First-principles data

Zr3RuO (Cmcm), (110) surface, 6.3 Å film / HSE12 (remark: doubtful: it includes the strain energy of another functional's geometry) / γ_surf 1.87 J m⁻²
Li3WO4(OH) (P1, no. 1), (110) facet / r²SCAN / γ_surf 0.53 J m⁻²
NbN (P-62m, no. 189), (11-22) facet / r²SCAN / γ_surf 2.54 J m⁻²
Sc4Ru3Si (P4/mmm, no. 123), (110) facet, film thickness 11.4 Å / SevenNet-l3i5 (machine-learned potential) / γ_surf 1.32 J m⁻²
ScInSe3 (Cmc2_1, no. 36), (010) facet / r2SCAN+rVV10 / γ_surf 0.13 J m⁻²
B19 TiAu, (001) facet, outermost layer Au, subsurface Ti / r²SCAN / γ_surf 1.58 J m⁻²
C14 Laves phase ScRe2, (10-11) facet, outermost layer a half-occupied layer of Re, subsurface ScRe / r²SCAN / γ_surf 2.84 J m⁻²
Ti3Zn2Ga (P4/mmm), (101) surface, 8.1 Å film / r2SCAN+SOC / γ_surf 2.12 J m⁻²
K2U3O8(IO3)4 (P-1, no. 2), (011) facet / r²SCAN / γ_surf 0.24 J m⁻²
MoRu6Al5 (Immm, no. 71), (011) facet, outermost layer a half-occupied layer of Al, subsurface Ru, Al, Ru, Al, Ru and Mo / r²SCAN / γ_surf 2.84 J m⁻²
MgCdTe2 (R3m, no. 160), (11-20) facet / r2SCAN+rVV10 / γ_surf 0.42 J m⁻²
Fe5B2 (Cmmm, no. 65), (061) facet / r²SCAN / γ_surf 2.67 J m⁻²
PtSn4 (P4/nbm, no. 125), (001) facet, film thickness 11.2 Å / BEEF-vdW (remark: doubtful: it includes the strain energy of another functional's geometry) / γ_surf 0.38 J m⁻²
Ta4Ru (R-3m), (01-15) surface / r²SCAN / γ_surf 2.76 J m⁻²
Sr2GaNbO6 (I4/m), (001) surface / r²SCAN / γ_surf 1.28 J m⁻²
TeOF2 (P2_1, no. 4), (001) facet, outermost layer F, subsurface Te / r²SCAN / γ_surf 0.14 J m⁻²
BaPd2Sb2 (P4/nmm, no. 129), (103) facet / r²SCAN / γ_surf 0.65 J m⁻²
Ni3O4 (Cmmm), (201) surface / r2SCAN+U / γ_surf 1.25 J m⁻²
Zr3TiO8 (I-42m), (112) surface / r²SCAN / γ_surf 1.35 J m⁻²
Ti2Nb7MoTe16 (P-6m2), (10-10) surface / r²SCAN / γ_surf 0.62 J m⁻²
Tl2Ge2O7 (Imma, no. 74), (001) facet / r²SCAN / γ_surf 0.99 J m⁻²
NaMn3O6 (C2/m, no. 12), (010) facet, film thickness 16.9 Å / GGA-PBEsol / γ_surf 1.26 J m⁻²
ZrNi2Si (P6_3/mmc, no. 194), (10-10) facet, film thickness 10.2 Å / LDA (remark: doubtful: it includes the strain energy of another functional's geometry) / γ_surf 2.99 J m⁻²
LiGdO2 (Pnma), (001) surface, 7.9 Å film / SevenNet-0 (machine-learned potential) / γ_surf 1.65 J m⁻²
Ag2P2O7 (C2/m), (110) surface, ending in 2 O over Ag / r²SCAN / γ_surf 0.50 J m⁻²
ScHf2Ga3 (Amm2, no. 38), (110) facet / r²SCAN / γ_surf 1.61 J m⁻²
YPd2Ge (Pnma, no. 62), (101) facet / r²SCAN / γ_surf 1.32 J m⁻²
M'-YTaO4 (P2/c), (10-1) surface, ending in O over O and YTa / r²SCAN / γ_surf 1.35 J m⁻²
Y2C electride, (0001) facet / r2SCAN+rVV10 / γ_surf 0.97 J m⁻²
Nb4Mn6BeZn (P-3m1), (11-22) surface / r²SCAN / γ_surf 2.27 J m⁻²
Sc3Os3Ge2B (P-62m, no. 189), (10-11) facet / r²SCAN / γ_surf 2.17 J m⁻²
PrMn2Si2 (I4/mmm), (001) surface, ending in half a plane of Pr over Si / r²SCAN / γ_surf 1.56 J m⁻²